Simulation summary

Task: estimate the HSE06 result for LuCuS$_{2}$ (space group P2$_{1}$/c).
Answer: theoretical smallest direct band-gap energy E$_{g}$,dir 2.38 eV

Task: estimate the PBEsol result for BaMg$_{2}$SbAs (space group C2/m).
Answer: electron effective mass m* 0.35 m0

Q: What does PET-MAD-S 1.6 (machine-learned potential) give for the (11$\bar{2}$0) surface plane of Ru$_{2}$N (space group R$\bar{3}$m) (5.5 Å slab)?
A: The surface energy γ is 1.32 J m-2.

Q: What does PBEsol give for Cd8Si25C25 (space group P3m1) (wavelength: 450, thickness: 10)?
A: The lowest plasma energy ħω_p over all polarisations is 0.00 eV, the middle principal plasma frequency normalised by the highest is 1, the power reflection coefficient at 450 nm is 16 %, the plasmonic quality factor −ε$_{1}$/ε$_{2}$ at 450 nm is 0.00, the L* is 71 and the CIELAB red–green component is -3.

Task: estimate the PBEsol result for D022 TiAl$_{3}$ (-2% [110] uniaxial strain).
Answer: resistivity ρ at 300 K 9.1 uOhm cm
In experiments on TiAl3 (I4/mmm), the resistivity is 20 μΩ cm (film, approximate value).

Q: What does r2SCAN give for CaRh (space group Pm-3m)?
A: The V/N is 19.5 A^3/atom.

Task: estimate the r2SCAN+rVV10 result for beta-TaON (space group P21/c).
Answer: volumetric mass density 11.02 g/cm^3, ΔE vs. competing phases -81 meV atom⁻¹ and E$_{coh}$ per atom 7.57 eV per atom

Task: estimate the optB86b-vdW result for La$_{2}$RuI$_{2}$ (space group R3m).
Answer: volumetric mass density 6.25 g/cm^3